Compound; Symmetry; Method; Unit cell volume [Å³]; Number of formula units Z
monoclinic Ba₄AlGaTe₈; Pm; rev-vdW-DF2; 520.6; 1
monoclinic Sn₂GeSi; Cm; PBE+D3; 183.8; 2